Task: estimate the r2SCAN+rVV10 result for C7H7I2N (No. 60).
Answer: theoretical SOC-corrected minimum direct gap 3.00 eV

Q: What does r2SCAN+rVV10 give for Cs3Sn2Br5Cl2 (No. 139)?
A: The theoretical SOC-corrected minimum direct gap is 0.80 eV.

Q: What does r2SCAN+rVV10 give for Rb5I4Br (Immm)?
A: The theoretical SOC-corrected minimum direct gap is 4.10 eV.

Task: estimate the r2SCAN+rVV10 result for Li3Mg5GeBi3 (R3m).
Answer: theoretical SOC-corrected minimum direct gap 0.55 eV

Task: estimate the r2SCAN+rVV10 result for Cs8O3I2 (No. 12).
Answer: theoretical SOC-corrected minimum direct gap 1.32 eV

Task: estimate the r²SCAN result for Pb5(AsO4)3Cl (P63/m).
Answer: theoretical SOC-corrected minimum direct gap 3.46 eV

Task: estimate the r2SCAN+rVV10 result for MgSbO2Br (No. 11).
Answer: theoretical SOC-corrected minimum direct gap 3.50 eV

Task: estimate the r2SCAN+rVV10 result for RbK2SbCl6 (No. 146).
Answer: theoretical SOC-corrected minimum direct gap 3.71 eV